{"formula": "Y2Ir2Cu", "sg": "C2/c", "xc": "DFT-r2SCAN", "colour CIELAB (L*)": 77, "colour CIELAB (a*)": 0.00, "colour CIELAB (b*)": 2, "colour CIELAB (C*)": 2}
{"formula": "Ag3F4", "sg": "I-42d", "xc": "r2SCAN shifted to the HSE06 gap", "computed onset above band gap [eV]": 0.18, "onset of direct absorption at 10 per μm [eV]": 1.76, "efficiency of an ideal solar cell 0.5 μm thick by direct absorption [%]": 25.5}
{"formula": "PtAgAu4", "sg": "Cmc21", "xc": "DFT-r2SCAN", "interband ε2 (3 eV)": 8.5, "interband ε2 (5 eV)": 5.0}
{"formula": "Ca2AlWO6", "sg": "P2_1/c", "xc": "r2SCAN+U", "electrons per atom (filled shells, Al 3p)": 0.7, "band centre from the valence band top (filled shells, Al 3p) [eV]": -6.29, "electrons per atom (filled shells, W 5d)": 3.3, "band centre from the valence band top (filled shells, W 5d) [eV]": -5.58, "electrons per atom (filled shells, O 2p)": 5.1, "band centre from the valence band top (filled shells, O 2p) [eV]": -4.52}
{"formula": "skippenite (Bi2TeSe2)", "case": "(0001) facet", "xc": "r2SCAN+rVV10", "surface ionization energy [eV]": 5.85}
{"formula": "CsBa2CoO4", "sg": "Cmcm", "xc": "r2SCAN+U", "energy above hull [meV/atom]": 45, "density [g/cm³]": 5.35}
{"formula": "amorphous Hf0.7Mg0.3O1.7 on monolayer WSe2", "xc": "dielectric-dependent PBE0", "remark": "a learned potential made the glass; this method failed its lab check", "computed insulator gap [eV]": 6.087}
{"formula": "Y3ZnS2", "sg": "Immm", "xc": "DFT-r2SCAN", "interband ε2 (0.5 eV)": 26, "interband ε2 (0.75 eV)": 18, "interband ε2 (1 eV)": 16, "interband ε2 (1.25 eV)": 16, "interband ε2 (1.5 eV)": 14, "interband ε2 (2 eV)": 13}
{"formula": "V3MoO6", "sg": "R3", "case": "start: r²SCAN+U", "xc": "spin-polarised G0W0 from r2SCAN+U", "margin from the conduction edge up to the lowest empty d level by G0W0 from r2SCAN+U [eV]": 0.00}
{"formula": "TiIrGa", "sg": "P-62m", "xc": "DFT-r2SCAN", "quadrupole coupling size (Ga) [MHz]": 33.1, "highest NQR line (Ga) [MHz]": 16.6}
{"formula": "HfGeTe", "sg": "P4/nmm", "case": "CB electrons", "xc": "r2SCAN + spin-orbit coupling", "remark": "The undoped crystal's own electrons and holes change the coefficient by 10 μV/K or more up to 10²¹ per cm³ at 300 K, up to 10²¹ at 600 K and up to 10²¹ at 900 K, and the second set's often at heavier doping and lower temperature too. Those values, of which some even have their sign reversed, hang on the overlap, and on giving electrons and holes the same relaxation time. r2SCAN can close a real gap. HSE06 gives these bands no gap", "Seebeck coefficient at 900 K (doping 1e+18 per cm³) [μV/K]": -1, "Seebeck coefficient at 900 K (doping 1e+19 per cm³) [μV/K]": -1, "Seebeck coefficient at 900 K (doping 1e+20 per cm³) [μV/K]": -1}
{"formula": "Ag2CdGeS4", "sg": "I-42m", "case": "-1% [100] uniaxial strain", "xc": "DFT-HSE06", "lowest optical phonon at the zone centre (negative if imaginary) [cm⁻¹]": 41.39}
{"formula": "Ag2ZnSnTe3S", "sg": "Cm", "case": "T = 300 K", "xc": "r2SCAN+rVV10", "lattice thermal conductivity (a) [W/(m K)]": 1.2, "lattice thermal conductivity (b) [W/(m K)]": 1.0, "lattice thermal conductivity (c) [W/(m K)]": 0.90}
{"formula": "Sr6N3BrF2", "sg": "P-3m1", "xc": "r2SCAN shifted to the HSE06 gap", "computed onset above band gap [eV]": 0.16, "onset of direct absorption at 10 per μm [eV]": 3.21, "direct absorption at 589 nm [per μm]": 0.00, "efficiency of an ideal solar cell 0.5 μm thick by direct absorption [%]": 7.1}
{"formula": "MgLa2HfO6", "sg": "R-3", "xc": "PET-OMAD-S+D3(BJ) (machine-learned potential)", "lowest optical phonon at the zone centre (negative if imaginary) [cm⁻¹]": 79.03}
{"formula": "Ir2GaAl3", "sg": "Pmc2_1", "xc": "DFT-r2SCAN", "permittivity at 633 nm (ε1)": 8.9, "permittivity at 633 nm (ε2)": 11}
{"formula": "BaGeTeO6", "sg": "P-6c2", "xc": "DFT-r2SCAN", "elastic constant (C11) [GPa]": 226, "elastic constant (C12) [GPa]": 109, "elastic constant (C13) [GPa]": 52.9, "elastic constant (C33) [GPa]": 131, "elastic constant (C44) [GPa]": 34.0}
{"formula": "BaSrTiF6", "sg": "Aea2", "xc": "r2SCAN+U", "volume [Å³ per atom]": 16.8}
{"formula": "magnesium boronitride (Mg3BN3)", "sg": "P4/mmm", "xc": "DFT-HSE06", "computed least direct gap [eV]": 1.50, "computed band gap with spin-orbit coupling [eV]": 1.26}
{"formula": "Ga2TiO5", "sg": "P2_1", "xc": "DFT-r2SCAN", "electron density of states mass [m_e]": 2.7, "effective density of conduction states at 300 K [per cm³]": 1.1e+20, "distance to the next conduction band [eV]": 0.13, "hole mass [m_e]": 2.3, "hole density of states mass [m_e]": 2.5, "effective density of valence states at 300 K [per cm³]": 1e+20}
{"formula": "Al0.5Fe0.5BO3", "sg": "R-3c", "case": "chemically disordered alloy", "xc": "r2SCAN+U", "formation energy [eV per atom]": -2.61}
{"formula": "SrZn2As2", "sg": "I4/mmm", "xc": "DFT-HSE06", "computed band gap [eV]": 0.68}
{"formula": "CrRhGeO6", "sg": "P4_2nm", "case": "T = 300 K", "xc": "r2SCAN+U", "lattice thermal conductivity (a) [W/(m K)]": 32, "lattice thermal conductivity (b) [W/(m K)]": 32, "lattice thermal conductivity (c) [W/(m K)]": 40}
{"formula": "InScN2", "sg": "Pmc2_1", "case": "neutral vacant Sc site (Va_Sc), simulation box of 32 atoms", "xc": "DFT-PBEsol", "net spin moment of the cell [μB]": 3}
{"formula": "zirconium diselenide (0001) [P-3m1] grown on zirconium disulfide (0001) [P-3m1]", "xc": "r2SCAN+rVV10", "work of separation [J/m²]": 0.33, "shortest distance across [Å]": 3.62, "interface dipole [eV]": 0.05}
{"formula": "AgInSnSe4", "sg": "Imma", "xc": "r2SCAN+rVV10", "elastic constant (C11) [GPa]": 91.8, "elastic constant (C12) [GPa]": 36.0, "elastic constant (C13) [GPa]": 56.5, "elastic constant (C22) [GPa]": 97.9, "elastic constant (C23) [GPa]": 57.4, "elastic constant (C33) [GPa]": 73.0}
{"formula": "Sn3TeSe8", "sg": "R-3m", "case": "at 600 K", "xc": "r2SCAN+rVV10", "lattice thermal conductivity (a) [W/(m K)]": 3.0, "lattice thermal conductivity (b) [W/(m K)]": 3.0, "lattice thermal conductivity (c) [W/(m K)]": 0.61}
{"formula": "ScPtP", "sg": "P-6m2", "xc": "DFT-r2SCAN", "volume [Å³ per atom]": 17.0}
{"formula": "fluorite-type CoSi2", "sg": "Fm-3m", "xc": "revPBE+D3", "lattice constant a [Å]": 5.272, "lab value": "a = 5.365 Å (cubic)"}
{"formula": "ScRuZn2", "sg": "I4/mmm", "xc": "DFT-r2SCAN", "permittivity at 633 nm (ε1)": 17, "permittivity at 633 nm (ε2)": 15}
{"formula": "BaRh2Si2", "sg": "P2_1/c", "xc": "DFT-r2SCAN", "bulk modulus [GPa]": 111}
{"formula": "Ba3W2O9", "sg": "R-3c", "case": "F atom occupying an O lattice site (F_O), 18e site at (0.85, 0, 0.25), most favorable growth conditions for the defect", "xc": "r2SCAN with HSE06 band edges", "remark": "further charges may be stable", "formation energy with Fermi level at valence band top (charge +1) [eV]": -2.72}